First-principles data

[r²SCAN+rVV10] tetragonal KInCl2 (P4/mmm): electron effective mass in the ab plane = 0.26 m₀, electron effective mass along the c axis = 1.4 m₀
[PET-OMat-S (machine-learned potential)] AgNi2Sn (P4/mmm): lowest zone-center optical phonon frequency (negative if imaginary) = 80.87 cm^-1
[r²SCAN+rVV10] rhombohedral La2SnS (R-3m): shear modulus G = 25 GPa, Young's modulus of elasticity = 65 GPa
[DFT (r2SCAN)] triclinic Ag3Zr2F14 (P-1): net magnetization = 0.0 Bohr magnetons per atom